First-principles data

According to GGA-PBEsol, Nd3SrN in #221 has a conventional cell volume (5 atoms) of 131.0 Å³ and a volume per atom of 26.20 Å³.
At the r2SCAN+rVV10 level, BF3 in P21/c shows a unit cell volume (Z = 8) of 399.7 Å³ and a volume per atom of 12.49 Å³.
At the HSE06+D3 level, RuW17Se36 in #38 shows a volume of the conventional unit cell of 2047 Å³ and a number of formula units Z of 2.
At the SevenNet-l3i5 (machine-learned potential) level, ordered PtGe0.25Si0.75 in #31 shows a unit cell volume of 253.4 Å³ and a number of atoms in the cell of 16.
According to GGA-PBEsol, ordered LiTa0.25Nb0.75O3 in #146 has a unit-cell volume (hexagonal axes, 60 atoms) of 630.4 Å³ and a volume per atom of 10.51 Å³.
According to r²SCAN, YHf2Zr10C8O8 in #12 has a volume of the unit cell of 807.4 Å³ and a number of atoms in the cell of 58.
At the r²SCAN level, NaSnSb2 in #122 shows a volume of the unit cell of 498.9 Å³, a number of formula units Z of 4 and a volume per atom of 31.18 Å³.
At the r²SCAN level, Ag2GeS3 in Cmc21 shows a volume of the conventional unit cell (24 atoms) of 536.7 Å³.
At the r2SCAN+D3(BJ)-ATM level, Sr2TiSnO6 in #12 shows a unit cell volume of 250.0 Å³ and a number of formula units Z of 2.
According to r²SCAN, CsLuMgS3 in #63 has a unit-cell volume (Z = 4) of 665.3 Å³ and a volume per atom of 27.72 Å³.
At the rev-vdW-DF2 level, Cd2Zn3SeTe4 in R3m shows a conventional cell volume (hexagonal axes) of 925.4 Å³ and a number of formula units Z of 3.
According to r²SCAN, Hf3In5 in #47 has a unit cell volume of 173.4 Å³ and a number of formula units Z of 1.
At the r²SCAN level, Sn2PbSi in #160 shows a cell volume (hexagonal axes) of 392.2 Å³ and a number of formula units Z of 3.
At the r²SCAN level, Pd5Se8 in F-43m shows a unit cell volume of 1154 Å³ and a number of formula units Z of 4.
According to r2SCAN+rVV10, Na2LuO2 in P-3m1 has a volume of the conventional unit cell (10 atoms) of 166.7 Å³.
According to r2SCAN+D4, SbSe2 in #12 has a unit cell volume of 665.8 Å³ and a number of atoms in the cell of 24.